Calculated properties

r²SCAN+rVV10 predicts that the AgMg (110)–N-terminated TaN (0001) (tungsten carbide type) interface has a spacing of 1.57 Å.
r²SCAN+rVV10 predicts that the TiN (001)–rock salt-structured NbN (110) interface has a spacing of 2.09 Å.
r²SCAN+rVV10 gives the Tl (0001)–thortveitite-structured Y$_2$Si$_2$O$_7$ (110) interface a spacing of 2.64 Å.
r²SCAN+rVV10 predicts that Pt(001) on BeO(11−20) (wurtzite structure) has a spacing of 2.16 Å.
r²SCAN+rVV10 predicts that the W (110)–ZrO2-terminated cubic perovskite-structured BaZrO$_3$ (001) interface has a spacing of 1.76 Å.
r²SCAN+rVV10 gives the Ni (111)–fluorite-structured CeO$_2$ (111) interface a spacing of 1.43 Å.
r²SCAN+rVV10 predicts that the Sb (0001)–wurtzite-structured ZnO (10$\bar{1}$0) interface has a spacing of 2.34 Å.
r²SCAN+rVV10 predicts that Fe(110) on SrF2(111) (fluorite structure) has a spacing of 2.33 Å.
r²SCAN+rVV10 gives the V (110)–rock salt-structured NaF (001) interface a spacing of 2.43 Å.
r²SCAN+rVV10 gives the Ag (001)–ZrO$_2$ (101) (tetragonal zirconia type) interface a spacing of 2.15 Å.
r²SCAN+rVV10 predicts that the Sn (100)–Ca-terminated orthorhombic perovskite-structured CaSnO$_3$ (010) interface has a spacing of 2.63 Å.
r²SCAN+rVV10 predicts that the V (110)–TiO$_2$ (101) (rutile type) interface has a spacing of 1.33 Å.
r²SCAN+rVV10 predicts that the Ag (111)–paratellurite-structured TeO$_2$ (100) interface has a spacing of 2.53 Å.
r²SCAN+rVV10 predicts that Pt(111) on Sr-ended SrZrO3(101) (orthorhombic perovskite structure) has a spacing of 2.47 Å.
r²SCAN+rVV10 predicts that Pt(111) on LaInO3(100) (orthorhombic perovskite structure) has a spacing of 1.97 Å.
r²SCAN+rVV10 predicts that the W (110)–BN (110) (zinc blende type) interface has a spacing of 1.90 Å.
r²SCAN+rVV10 predicts that the In (101)–thortveitite-structured Sc$_2$Si$_2$O$_7$ (110) interface has a spacing of 2.60 Å.
r²SCAN+rVV10 predicts that the TiAl (101)–orthorhombic perovskite-structured YAlO$_3$ (001) interface has a spacing of 1.71 Å.
r²SCAN+rVV10 gives the Cd (0001)–TaN (110) (rock salt type) interface a spacing of 2.47 Å.
r²SCAN+rVV10 gives the Ru (0001)–ZrO$_2$ (110) (polar orthorhombic hafnia type) interface a spacing of 1.87 Å.
r²SCAN+rVV10 predicts that the Ta (110)–HfO$_2$ (110) (polar orthorhombic hafnia type) interface has a spacing of 1.65 Å.
r²SCAN+rVV10 predicts that the In (101)–monazite-structured LaPO$_4$ (001) interface has a spacing of 2.27 Å.
r²SCAN+rVV10 gives the Cu (001)–rock salt-structured LiCl (110) interface a spacing of 2.45 Å.
r²SCAN+rVV10 predicts that Ni(111) on HfO2(001) (tetragonal zirconia structure) has a spacing of 1.67 Å.
r²SCAN+rVV10 predicts that Bi(0001) on TiO2(100) (rutile structure) has a spacing of 2.84 Å.
r²SCAN+rVV10 predicts that the Cr (110)–Sr-terminated orthorhombic perovskite-structured SrZrO$_3$ (101) interface has a spacing of 2.55 Å.